Calculated properties

Calculations on Cs2CaMgP2 in P-4m2 with DFT-PBEsol yield an isotropically averaged refractive index n(λ → ∞) of 2.544.